DFT (r2SCAN) run on Pt2RhY5 in #55 finished: conventional cell volume = 393.4 Å³, number of formula units Z = 2
optB86b-vdW run on SrCdO2 in P3121 finished: volume of the unit cell (Z = 3) = 217.0 Å³